## alpha-PbO2-type SnO2
DFT (PBEsol) results
volume of the conventional unit cell (12 atoms): 143.6 Å³
volume per atom: 11.97 Å³

## Sc6Zn23Si [#225]
r2SCAN meta-GGA results
unit-cell volume (Z = 4): 1865 Å³

## SnSi4C5 [#156]
PET-MAD-S 1.6 (machine-learned potential) results
unit cell volume: 114.8 Å³
number of formula units Z: 1

## wurtzite MgSe [P63mc]
PBEsol+SOC results
conventional cell volume (4 atoms): 104.6 Å³

## RuAlCl6 [R-3m]
rVV10 results
remark: not the ground state
unit-cell volume (hexagonal axes): 723.4 Å³
number of atoms in the cell: 24

## TiCl2 [#42]
vdW-DF2 results
unit cell volume: 257.8 Å³
number of formula units Z: 4
volume per atom: 21.48 Å³

## Ir2Cu2Ni [#12]
HSE03 results
unit cell volume: 130.2 Å³
number of formula units Z: 2

## HfPd2 [#69]
WC results
cell volume V (12 atoms): 197.7 Å³
volume per atom: 16.48 Å³

## Mn5Co6Si [#71]
DFT (PBEsol) results
cell volume V (Z = 2): 263.4 Å³

## Si5C2Ge3 [#119]
DFT (PBE) results
unit-cell volume: 336.8 Å³
number of formula units Z: 2

## MnVSe3 [#11]
r2SCAN meta-GGA results
conventional cell volume: 204.3 Å³
number of formula units Z: 2
volume per atom: 20.43 Å³

## Cs2As2OF10 [#11]
HSE06 hybrid DFT results
volume of the unit cell: 564.0 Å³
number of formula units Z: 2

## InAuO [#67]
PBE+D4 results
unit cell volume: 243.3 Å³
number of atoms in the cell: 12

## Pd2ScHg [#225]
DFT-LDA results
unit-cell volume (16 atoms): 264.7 Å³

## Mg5AsP7 [#8]
PET-OMAD-S (machine-learned potential) results
unit cell volume (26 atoms): 477.5 Å³

## Hf2MoPt [#123]
PET-MAD-S 1.6 (machine-learned potential) results
unit cell volume: 72.44 Å³
number of formula units Z: 1
volume per atom: 18.11 Å³